Calculated properties

Q: What does GGA-PBEsol give for LaScGe [I4/mmm]?
A: The unit cell volume is 297.4 Å³ and the number of formula units Z is 4.